[r2SCAN+U] orthorhombic Ni₂O (space group Imma, #74): volume = 10.8 Å³/atom
[vdW-DF-cx] B2 cesium chloride: calculated band gap = 5.37 eV [expt.: band gap = 8.3 eV]
[r2SCAN] tetragonal AuSn₄ (space group I4₁/a, #88): nearest neighbours (Au–Sn) = 2.90 Å
[PET-MAD-S 1.6+D3(BJ) (machine-learned potential)] rhombohedral MgY₂Te₄ (space group R3̄m, #166): elastic constant C44 = 11.57 GPa, Poisson's ratio (Hill average) = 0.246
[r2SCAN] Ti2Mo4In3C3 (space group C2/c): states at the Fermi level per eV per atom of its element (Ti 3d) = 0.57, states at the Fermi level per eV per atom of its element (Mo 4d) = 0.88, states at the Fermi level per eV per atom of its element (In 5s) = 0.052, states at the Fermi level per eV per atom of its element (In 5p) = 0.14, states at the Fermi level per eV per atom of its element (C 2p) = 0.10
[PET-OMat-S (machine-learned potential)] trigonal Ni₂AgSn₂ (space group P3m1, #156): shear modulus (Hill average) = 39.92 GPa, Young's modulus (Hill average) = 106.5 GPa, elastic constant C11 = 162.8 GPa, elastic constant C12 = 93.80 GPa, elastic constant C13 = 70.41 GPa, elastic constant C33 = 170.9 GPa
[r2SCAN shifted to the HSE06 gap] tetragonal SrNd₂Al₂O₇ (space group I4/mmm, #139): refractive index at long wavelengths = 1.94, electronic permittivity = 3.78, refractive index at 589 nm = 1.97, birefringence at long wavelengths = 0.031, birefringence at 589 nm = 0.032, Abbe number = 50
[r2SCAN+U] tungsten bronze-type K₂CeTa₅O₁₅: magnetic moment = 0.04 μB/atom
[r2SCAN+D3(BJ)] hexagonal nitrogen (N) (space group P6₃/mmc, #194): energy relative to the R-3c structure = 8.49 meV/atom
[HSE06] orthorhombic BaCaGa₄O₈ (space group Imm2, #44), Li_Ca: transition level above valence band (+1/-1) = 1.39 eV, transition level below conduction band (+1/-1) = 3.53 eV
[r2SCAN+rVV10] amorphous Ti50Nb32La18 oxide (remark: a learned potential made the glass): harmonic heat capacity (100 K) = 0.206 J/(g K), harmonic heat capacity (150 K) = 0.315 J/(g K), harmonic heat capacity (200 K) = 0.399 J/(g K), harmonic heat capacity (250 K) = 0.463 J/(g K), harmonic heat capacity (300 K) = 0.509 J/(g K), harmonic heat capacity (400 K) = 0.570 J/(g K)
[r2SCAN+rVV10] monoclinic Se₂S (space group C2, #5), at 300 K: median speed (heat carriers along the best direction) = 1.9 km/s, median lifetime (heat carriers along the best direction) = 5.3 ps
[r2SCAN] orthorhombic CsRuTeO₆ (space group Imma, #74): nearest neighbours (Ru–O) = 1.88 Å, nearest neighbours (Te–O) = 1.91 Å, nearest neighbours (Cs–O) = 3.10 Å
[r2SCAN] tetragonal MnCu₂ (111) (space group P4/nmm, #129): surface energy = 1.73 J/m2
[HSE06] Y2Rh3GaGe4 (space group P-4m2), neutral Rh vacancy (4-fold site), 30-atom cell, from the pure elements (remark: doubtful: it includes the strain energy of another functional's geometry): formation energy = 1.77 eV
[r2SCAN] orthorhombic Ca₅Pd₆Sn (space group Immm, #71): field gradient Vzz (Sn) = -2.25 ×10²¹ V/m², field gradient's asymmetry (Sn) = 0.32
[r2SCAN, harmonic] skutterudite cobalt triarsenide (remark: without LO-TO splitting): highest zone-center phonon = 319 cm-1
[r2SCAN shifted to the HSE06 gap] rhombohedral lanthanum tungsten nitride (LaWN₃) (space group R3m, #160): refractive index at long wavelengths = 3.21, electronic permittivity = 10.3, refractive index at 589 nm = 3.60, birefringence at long wavelengths = 0.344, birefringence at 589 nm = 0.462, onset of direct absorption at 1 per μm = 2.72 eV
[r2SCAN] Gd2(CO3)3 (space group I213): magnetisation = 0.83 T
[r2SCAN with HSE06 band edges] tetragonal calcium metagermanate (CaGeO₃) (space group I4₁/a, #88), Li_Ca, site 8c at 0 0 0: transition level above valence band (+3/+2) = 0.49 eV, transition level below conduction band (+3/+2) = 4.09 eV, transition level above valence band (0/-1) = 1.53 eV, transition level below conduction band (0/-1) = 3.05 eV
[r2SCAN] CsPtSn2 (space group Cmcm): wavelength (dip in reflectance) = 450 nm, reflectance (dip in reflectance) = 33 %
[r2SCAN] GaAlO₃ (space group C2/m, #12), random substitutional alloy: volume = 9.9 Å³/atom
[r2SCAN] ErSi deposited on CdS(0001): interface energy = -1.51 J/m²
[SevenNet-0 (machine-learned potential)] tetragonal Cu₂InBTe₄ (space group I4̄, #82): volume = 26.4 Å³/atom
[AM05] monoclinic Y₄BiP₂Se (space group P2/m, #10) (remark: doubtful: it includes the strain energy of another functional's geometry): formation energy = -1.51 eV/atom
[r2SCAN] orthorhombic LiMnPO (space group Pmma, #51): volume = 13.2 Å³/atom
[PBEsol+DMFT] orthorhombic Cu₂CoS₃ (space group Pmmn, #59), +1% uniaxial strain along [001]: largest lasting moment of a d shell in the paramagnet = 0.267 μB, largest instantaneous moment of a d shell = 1.531 μB, mass enhancement of the quasiparticles = 1.260
[r2SCAN] FeCo2ZnC (space group C2/m): electrons per atom (filled shells, C 2p) = 3.6, band centre from the Fermi level (filled shells, C 2p) = -5.67 eV
[MEAM (force field)] orthorhombic VPd₅ (space group Cmmm, #65): lowest optical phonon at the zone centre (negative if imaginary) = 122.0 cm⁻¹
[r2SCAN] orthorhombic Mg₂Cd₃S₄Se (space group Imm2, #44): volume = 24.9 Å³/atom
[r2SCAN+U shifted to the HSE06 gap] Na2MoF6 (space group P42/mnm): refractive index at 589 nm (across c) = 1.50, refractive index at 589 nm (along c) = 1.52
[r2SCAN] a-Fe₇₆B₁₃Zr₁₁ (remark: a learned potential made the glass): harmonic heat capacity (100 K) = 0.229 J/(g K), harmonic heat capacity (150 K) = 0.314 J/(g K), harmonic heat capacity (200 K) = 0.362 J/(g K), harmonic heat capacity (250 K) = 0.391 J/(g K), harmonic heat capacity (300 K) = 0.409 J/(g K), harmonic heat capacity (400 K) = 0.429 J/(g K)